DFT results

HSE06+D3(BJ) predicts that C$_{4}$H$_{9}$As$_{7}$ (space group P2$_{1}$/m) (remark: doubtful) has a calculated smallest valence-to-conduction band gap at the same k-point of 0.443 eV.
r2SCAN+rVV10 predicts that SiO$_{2}$(001) [P4$_{1}$2$_{1}$2]/TiN(100) [Fm$\bar{3}$m] (remark: an idealized interface; this method failed its lab check) has an ion-relaxed inverse interfacial capacitance C$_{i}$⁻¹ of 0.4 m²/F and a relaxed-ion EOT penalty of 0.1 Å.
DFT (r2SCAN) gives RbH$_{2}$PO$_{4}$·H$_{2}$O (space group P2$_{1}$/c) a stiffness matrix element C$_{11}$ of 28.6 GPa, a stiffness matrix element C$_{12}$ of 14.3 GPa, a stiffness matrix element C$_{13}$ of 14.3 GPa, a stiffness matrix element C$_{22}$ of 49.4 GPa, a stiffness matrix element C$_{23}$ of 4.3 GPa and a stiffness matrix element C$_{33}$ of 45.0 GPa.
MS-PBEl gives the (001) surface of TiNbSi4 (space group C2/m) (14.3 Å film) (remark: doubtful: it includes the strain energy of another functional's geometry) a γ$_{surf}$ of 1.57 J m⁻².
r2SCAN+rVV10 predicts that a Rb$_{5}$GeP$_{3}$(001) slab (space group Pnma) (top layer Rb, then P, from the bulk band edges) has a surface ionization energy of 2.14 eV.
r2SCAN+rVV10 predicts that Rb$_{3}$LiNp$_{2}$Se$_{6}$ (space group C2/m) has an a-axis hole effective mass of 23 m₀ and a hole eff. mass (b direction) of 24 m₀.
DFT (PBEsol) gives CeThO$_{4}$ (space group R$\bar{3}$m) a heat of formation of -3.72 eV/atom.
r2SCAN+U predicts that Ni4Ta2O9 (space group P-3c1) (at 600 K) has a median mean free path of heat-carrying phonons of 35 nm, a median group speed of heat-conducting phonon modes of 3.1 km/s and a median lifetime of heat-carrying phonons of 8.5 ps.
DFT (r2SCAN) gives Ca$_{3}$Mg$_{9}$Pd$_{2}$ (space group Immm) a cell volume per atom of 24.2 Å³ per atom.
DFT (r2SCAN) predicts that AgHfGeO$_{5}$ (space group C2/c) has an electron effective mass m* of 13.00 m₀.
hybrid DFT (HSE06) gives HoHS (space group P$\bar{6}$m2) (remark: 4f levels left out) a calculated smallest direct gap of 3.05 eV.
DFT (r2SCAN) gives SrAl$_{2}$Ge$_{2}$ (space group P6$_{3}$/mmc) a cell volume per atom of 23.2 Å³ per atom.
r2SCAN+D3(BJ) gives K$_{2}$BaTa$_{2}$O$_{7}$ (space group I4/mmm) (at the lattice parameters of K$_{2}$SrTa$_{2}$O$_{7}$) a frequency of the lowest Γ-point optical mode (negative values denote imaginary frequencies) of 73.76 cm^-1, a mean high-frequency relative permittivity of 3.978, a mean long-wavelength refractive index of 1.994 and a refractive index difference n$_{e}$ − n$_{o}$ of -0.124.
r2SCAN+rVV10 with HSE06 band edges gives rhodium on the tungsten site in 2H-WSe$_{2}$ (space group P6$_{3}$/mmc) (in the growth limit that most favours this defect) a formation energy E$_{f}$ of the defect with charge +3 for a Fermi level at the top of the valence band of 2.40 eV, a formation energy E$_{f}$ of the defect with charge +2 for a Fermi level at the top of the valence band of 2.07 eV, a formation energy E$_{f}$ of the defect with charge +1 for a Fermi level at the top of the valence band of 2.01 eV, a formation energy E$_{f}$ of the defect with charge 0 for a Fermi level at the top of the valence band of 2.58 eV, a formation energy E$_{f}$ of the defect with charge -1 for a Fermi level at the top of the valence band of 3.34 eV and a formation energy E$_{f}$ of the defect with charge -2 for a Fermi level at the top of the valence band of 4.73 eV.
DFT (r2SCAN) predicts that Ba$_{5}$SrMg$_{6}$ (space group Immm) has a shear modulus μ of 11.2 GPa, a Young modulus of 27.6 GPa, a transverse contraction ratio of 0.23, a ρ of 3.10 g/cm^3, an incompressibility K of 17.2 GPa and a universal anisotropy of 1.9.
DFT-LDA gives ZnSe (space group P6222) a heat of formation of -0.50 eV/atom. As measured, ZnSe (F-43m) has a formation enthalpy of -163 kJ/mol.
DFT (r2SCAN) gives the (103) surface of Ba2SrO3 (space group Fddd) (ending in Ba2SrO3 over Ba2SrO3) a γ$_{surf}$ of 0.45 J m⁻².
hybrid DFT (HSE06) predicts that aluminum on the titanium site complexed with fluorine on the oxygen site in anatase TiO$_{2}$ (space group I4$_{1}$/amd) (remark: the host may rearrange around Al_Ti(+1)) has a binding energy for Fermi level at the host's own trapped hole's level (positive if bound) of 0.03 eV.
DFT (r2SCAN) predicts that Fr$_{3}$KBr$_{4}$ (space group Cmmm) has a heat of formation of -2.03 eV/atom.
vdW-DF3-opt1 predicts that CaScAu2Ga2 (space group P-3m1) (at 2 GPa) has a density of electronic states g(E) within roughly 0.2 eV on either side of the Fermi level of 0.404 states/eV per atom.
DFT (PBEsol) predicts that the (100) surface of Na3CrO4 (space group I-42m) (10.0 Å film) has a density of electronic states g(E) within roughly 0.2 eV on either side of the Fermi level of 0.576 states/eV per atom, a DOS spin polarization near E$_{F}$ of 99.92 % and a largest local spin magnetic moment μ$_{spin}$ of 1.064 μB.
DFT (r2SCAN) gives CaNiPdSi$_{2}$ (space group I$\bar{4}$m2) an average net Bader charge per Ca atom of 1.40 e, an average net Bader charge per Ni atom of -0.36 e, an average net Bader charge per Pd atom of -1.02 e and an average net Bader charge per Si atom of -0.01 e.
r2SCAN with HSE06 band edges gives interstitial La in LaNbO4 (space group I41/a) an E(+2/+3) - E$_{VBM}$ of 3.50 eV and an E$_{CBM}$ - E(+2/+3) of 2.28 eV.
DFT (r2SCAN) gives ScCu3 (space group I4/mmm) a heat of formation of -0.16 eV/atom.
DFT (r2SCAN) gives PbAm$_{2}$Si$_{2}$S$_{8}$ (space group Cc) a heat of formation of -1.25 eV/atom.
r2SCAN+rVV10 gives InSnTe (space group R-3m) a stiffness matrix element C$_{11}$ of 60.8 GPa, a stiffness matrix element C$_{12}$ of 20.4 GPa, a stiffness matrix element C$_{13}$ of 13.8 GPa, a stiffness matrix element C$_{33}$ of 37.2 GPa, a stiffness matrix element C$_{44}$ of 10.6 GPa and a stiffness matrix element C$_{14}$ of -1.3 GPa.
DFT (PBEsol) gives SnTe (space group P63/mmc) a frequency of the lowest Γ-point optical mode (negative values denote imaginary frequencies) of -27.70 cm^-1.
HSE06+BSE gives NaCl-type SrO a binding energy E$_{bind}$ of the lowest momentum-direct exciton of 0.432 eV, an energy of the first bright exciton of 4.432 eV and a refractive index n at 589 nm with electron-hole interaction of 2.071. In experiments on SrO (Fm-3m), the refractive index is 1.856 (rock-salt, at 656 nm).
r2SCAN + SOC predicts that GdInF$_{6}$ (space group Fm$\bar{3}$m) has a Gd orbital moment for magnetization along the a axis of 0.011 μB.
DFT (r2SCAN) predicts that a EuPt$_{4}$In(111) slab (space group F$\bar{4}$3m) (top layer half a plane of In, then 3 Pt) has a work function Φ of 4.67 eV.
DFT (r2SCAN) gives TiOs$_{2}$Si (space group Fm$\bar{3}$m) a frequency of the lowest Γ-point optical mode (negative values denote imaginary frequencies) of 204.7 cm^-1.
DFT (r2SCAN) gives CrCoIr$_{6}$ (space group P4/mmm) a volume magnetization μ$_{0M}$ of 0.17 T and a spin polarisation at the Fermi level of -27 %.